First-principles data

- tetragonal LaO8V2Y (I-4m2): DFT-PBEsol unit cell volume 336.8 Å³, number of formula units Z 2
- cubic GaNiW6 (Pm-3): DFT-PBEsol unit cell volume (Z = 1) 118.7 Å³
- tetragonal AgPt3Zn2 (P4/mmm): DFT-r2SCAN unit cell volume (6 atoms) 88.98 Å³
- orthorhombic BiCaNa (Pnma): r2SCAN+rVV10 cell volume V (Z = 4) 360.7 Å³
- monoclinic Al3Nd5O18Ti3 (C2/m): DFT-HSE06 cell volume V (116 atoms) 1314 Å³
- tetragonal Ge16NbNi47 (I4/mmm): DFT-r2SCAN unit-cell volume 1431 Å³, number of atoms in the cell 128
- CdSb (Pbca): DFT-PBE unit cell volume (Z = 8) 484.5 Å³, volume per atom 30.28 Å³
- rhombohedral Ge2N8Si3Sn (R-3m): DFT (LDA) cell volume V (hexagonal axes) 395.4 Å³, number of formula units Z 3
- Mg4Ge2SnSiN8 (P1): MACE-MPA-0 (machine-learned potential) cell volume V (16 atoms) 198.2 Å³
- orthorhombic O5W2 (Cmmm): DFT (LDA) unit cell volume 174.6 Å³, number of atoms in the cell 14
- CO2 (P6222): SevenNet-0 (machine-learned potential) volume of the conventional unit cell 74.70 Å³, number of formula units Z 3
- tetragonal Ir3Mo (I4/mmm): DFT-PBEsol unit-cell volume 114.1 Å³, number of atoms in the cell 8
- monoclinic AlAs5Ga3In3P2 (Cm): DFT-r2SCAN unit-cell volume 681.9 Å³, number of formula units Z 2
- orthorhombic HfNiP (Pnma): DFT-r2SCAN cell volume (12 atoms) 164.3 Å³, volume per atom 13.69 Å³
- rhombohedral KLi6O6P (R-3m): PET-OMAD-S (machine-learned potential) unit cell volume (hexagonal axes) 362.6 Å³, number of formula units Z 3
- Ba2Mg2Al15 (R-3m): r2SCAN+rVV10 unit cell volume (hexagonal axes, 57 atoms) 1135 Å³